Calculated properties

Formula	Space group	Theory	Remark	Result
Mo2NbRu2Cu	#99	BEEF-vdW	-	volume of the unit cell (Z = 1) 90.50 Å³; volume per atom 15.08 Å³
ordered NiSi0.5Ge0.5	#225	DFT-LDA	-	volume of the unit cell (16 atoms) 184.0 Å³
AgPd2AuSb2	P3m1	MACE-MPA-0 (machine-learned potential)	-	volume of the unit cell 115.0 Å³; number of atoms in the cell 6
NiPd	#166	DFT-LDA	-	volume of the unit cell (hexagonal axes) 74.13 Å³; number of formula units Z 3
alpha-LiMgN	#216	MS1	-	volume of the unit cell (Z = 4) 121.1 Å³
CrNi2	#194	GGA-PBEsol	-	volume of the unit cell (6 atoms) 63.64 Å³; volume per atom 10.61 Å³
MgAl2S4	#111	MACE-MPA-0 (machine-learned potential)	-	volume of the unit cell 154.3 Å³; number of atoms in the cell 7
Ge3C3Sb2	#2	r2SCAN+rVV10	-	volume of the unit cell (Z = 4) 665.6 Å³; volume per atom 20.80 Å³
half-Heusler ScAuSn	#216	r²SCAN	-	volume of the unit cell 269.9 Å³; number of atoms in the cell 12
L21 Ni2HfAl	-	PBE+D3	-	volume of the unit cell (16 atoms) 219.5 Å³
CdSnAs2	Pmm2	SevenNet-l3i5 (machine-learned potential)	-	volume of the unit cell (Z = 1) 118.3 Å³; volume per atom 29.57 Å³
rutile VO2	P42/mnm	SevenNet-l3i5 (machine-learned potential)	doubtful: it relaxed to a cell whose proportions differ from the given one's by over 8%	volume of the unit cell (Z = 2) 61.86 Å³
NaLiBe2P2	#164	PET-OMAD-S (machine-learned potential)	-	volume of the unit cell 91.18 Å³; number of atoms in the cell 6
LaTiN2	#59	r²SCAN	-	volume of the unit cell 111.9 Å³; number of atoms in the cell 8
ordered Si0.5Ge0.5	#119	RPBE	-	volume of the unit cell 270.8 Å³; number of atoms in the cell 12
MgAg2GeSe4	P1	PET-MAD-S 1.6 (machine-learned potential)	-	volume of the unit cell (16 atoms) 414.5 Å³
HfTi3Zr4O4	#156	GGA-PBEsol	-	volume of the unit cell 170.9 Å³; number of atoms in the cell 12; volume per atom 14.24 Å³
Al2B2PAs3	#8	GGA-PBEsol	-	volume of the unit cell 276.8 Å³; number of formula units Z 2
LuVS4	#15	SevenNet-0 (machine-learned potential)	-	volume of the unit cell (Z = 4) 466.4 Å³
ZrHfZn	#107	PET-MAD-S 1.6 (machine-learned potential)	-	volume of the unit cell (6 atoms) 119.2 Å³; volume per atom 19.87 Å³
NaInS2	R-3m	MACE-MPA-0 (machine-learned potential)	-	volume of the unit cell (hexagonal axes, 12 atoms) 258.1 Å³
SnGe	Cm	HISS	-	volume of the unit cell 336.8 Å³; number of atoms in the cell 12; volume per atom 28.07 Å³
CsRbAu2	#225	r²SCAN	-	volume of the unit cell 589.8 Å³; number of formula units Z 4; volume per atom 36.86 Å³
ordered Si2.5Ge0.5N4	#6	GFN1-xTB (tight binding)	-	volume of the unit cell (14 atoms) 161.9 Å³
Cs2MgI2Cl2	#139	HISS	-	volume of the unit cell (14 atoms) 520.6 Å³
Nb3VC2N2	#166	PET-OMat-S (machine-learned potential)	-	volume of the unit cell (hexagonal axes) 256.8 Å³; number of formula units Z 3
RbBaHf6N9	P312	r²SCAN	-	volume of the unit cell (Z = 1) 253.0 Å³
K3BrCl2F6	#12	HISS	-	volume of the unit cell 561.5 Å³; number of atoms in the cell 24
HfRh5	#65	PET-OMAD-S (machine-learned potential)	-	volume of the unit cell 172.2 Å³; number of formula units Z 2; volume per atom 14.35 Å³
CaHgSi2P4	#82	r²SCAN	-	volume of the unit cell (16 atoms) 354.7 Å³
TaMnB4	Pmmm	PET-OMat-S (machine-learned potential)	-	volume of the unit cell (Z = 1) 51.63 Å³; volume per atom 8.605 Å³
C10H6F2N4	#2	r2SCAN+rVV10	-	volume of the unit cell 435.6 Å³; number of formula units Z 2